| formula | space group | case | method | remark | result |
|---|---|---|---|---|---|
| Al7Se10 | R32 | - | r²SCAN+rVV10 | - | bulk modulus B0 28 GPa |
| CoFeCl4 | P-42c | - | r²SCAN+U+rVV10 shifted to the HSE06 gap | - | long-wavelength index of refraction 1.78; electronic part of the relative permittivity (εel) 3.18; refractive index at 589 nm 1.82; birefringence in the long-wavelength limit 0.012; optical anisotropy Δn (589 nm) 0.015; Abbe value 29 |
| Na2CuF6 | P21/c | - | DFT-r2SCAN | - | zz component of the Na electric-field-gradient tensor in its principal axis system -0.32 ×10²¹ V/m²; EFG asymmetry parameter η at the Na site 0.67; magnitude of the Na quadrupole coupling constant 0.809 MHz; frequency of the uppermost Na NQR line 0.434 MHz; zz component of the Cu electric-field-gradient tensor in its principal axis system -12.4 ×10²¹ V/m²; EFG asymmetry parameter η at the Cu site 0.64 |
| YSc2N3 | P-3m1 | - | DFT-r2SCAN | - | zz component of the Y electric-field-gradient tensor in its principal axis system -3.21 ×10²¹ V/m²; EFG asymmetry parameter η at the Y site 0.00; zz component of the Sc electric-field-gradient tensor in its principal axis system 0.48 ×10²¹ V/m²; EFG asymmetry parameter η at the Sc site 0.00; magnitude of the Sc quadrupole coupling constant 2.57 MHz; frequency of the uppermost Sc NQR line 0.551 MHz |
| HfSiO4 | I41/amd | P on Si's site next to a vacancy of Hf | PBE0 | the host may rearrange around P_Si–v_Hf(+2); the host may rearrange around P_Si–v_Hf(+1); P_Si–v_Hf can rearrange into a lower defect | transition level ε(+/2+) measured from the VBM 1.14 eV |
| GaSiTe3 | C2/m | - | r²SCAN+rVV10 | - | average Bader volume per Ga atom 17.7 Å3; average Bader volume per Si atom 16.3 Å3; average Bader volume per Te atom 40.0 Å3 |
| C2H6CoO6 | P21/c | - | r²SCAN+U+rVV10 | - | elastic stiffness constant C11 57.3 GPa; elastic stiffness constant C12 23.6 GPa; elastic stiffness constant C13 28.3 GPa; elastic stiffness constant C22 32.8 GPa; elastic stiffness constant C23 24.4 GPa; elastic stiffness constant C33 45.5 GPa |
| BiMnO(PO4) | P21/c | - | r²SCAN+U | - | largest sphere-integrated spin magnetic moment 4.21 μ_B; ΔE (lowest non-altermagnetic order minus lowest altermagnetic order) -1.5 meV per magnetic atom |
| Ag2Te3Mo3O16 | C2 | neutral O vacancy (site 3 of 8), 24-atom cell | DFT-r2SCAN | - | net spin magnetisation per cell 2 μ_B |
| ScZr3In4 | P4/mmm | - | DFT-r2SCAN | - | imaginary part of the interband dielectric function at 3 eV 16; imaginary part of the interband dielectric function at 5 eV 12 |
| MnCr2F8 | I-42m | absolute temperature 300 K | r²SCAN+U | - | κ_lat 4.9 W m-1 K-1; κL (isotopically pure) 4.9 W m-1 K-1; phonon thermal conductivity for a grain size of 100 nm 4.0 W m-1 K-1; lattice contribution to the thermal diffusivity 1.6 mm²/s; volumetric specific heat at constant volume 3.03 MJ/(m³ K); Cv-weighted anharmonic phonon linewidth as % of frequency 2.2 |
| Sc2ZnSb | Amm2 | - | DFT-r2SCAN | - | scandium 3d density of states at the Fermi energy per eV per scandium atom 1.11; zinc 3d density of states at the Fermi energy per eV per zinc atom 0.016; antimony 5s density of states at the Fermi energy per eV per antimony atom 0.005; antimony 5p density of states at the Fermi energy per eV per antimony atom 0.060 |
| LaMgTl | P-62m | - | DFT-r2SCAN | - | Mg–Tl nearest-neighbor distance 3.04 Å; La–Tl nearest-neighbor distance 3.34 Å |
| RbBiGeS4 | P21/c | - | r²SCAN+rVV10 | - | magnitude of the Bi quadrupole coupling constant 107 MHz; frequency of the uppermost Bi NQR line 17.8 MHz; zz component of the Ge electric-field-gradient tensor in its principal axis system 2.84 ×10²¹ V/m²; EFG asymmetry parameter η at the Ge site 0.87; magnitude of the Ge quadrupole coupling constant 13.5 MHz; frequency of the uppermost Ge NQR line 2.10 MHz |
| ScIrGa2 | Cmcm | - | HISS | - | calculated electronic band gap 0.00 eV |
| Al2CS | I-42d | - | rMGGAC | doubtful | harmonic mean of the directional hole effective masses 0.564 m_e |
| rhombohedral C60 polymer (C) | R-3m | Co on C's site | r²SCAN+rVV10, against HSE06's band edges | - | donor level below the CBM 0.71 eV; ionisation energy of the defect's deepest level with respect to the closer band edge 0.60 eV; defect luminescence band maximum 0.65 eV; classical capture barrier height in the configuration coordinate diagram 1.80 eV |
| BiCuNiS3 | P212121 | - | DFT-r2SCAN | - | elastic stiffness constant C44 18.9 GPa; elastic stiffness constant C55 36.2 GPa; elastic stiffness constant C66 35.0 GPa |
| HfFeRhSn | F-43m | - | DFT-r2SCAN | - | elastic stiffness constant C11 239 GPa; elastic stiffness constant C12 131 GPa; elastic stiffness constant C44 92.2 GPa |
| LiBeP | P4/nmm | silicon dopant on a phosphorus site, at the defect's most favorable μ limit | r²SCAN with HSE06 band edges | - | formation energy (EF = Eg/2) 0.91 eV |
| Cu2InSe3 | Cc | - | HSE06+D3 | - | D_calc 5.99 g/cm3; decomposition energy ΔEd (compound minus competing phases) 50 meV/atom |
| CsGdCr2O8 | P-3m1 | - | DFT-r2SCAN | - | net magnetization 0.00 μB per atom |
| YAg2Au4Al | R-3m | - | DFT-r2SCAN | - | average Bader volume per Y atom 14.0 Å3; average Bader volume per Ag atom 17.0 Å3; average Bader volume per Au atom 22.9 Å3; average Bader volume per Al atom 8.0 Å3 |
| HfS3 | Cmcm | - | HSE06 + SOC | - | intrinsic σ/τ at 900 K 0.00011 ×10¹⁸ per Ω m s |